DFT results

Within HSE, BiZrO4 in #2 is found to have a volume of the unit cell (Z = 4) of 316.6 Å³.
Ba2Mg2Al in #12 was studied in PET-OMat-S (machine-learned potential), where its unit cell volume equals 358.4 Å³ and its number of formula units Z equals 2.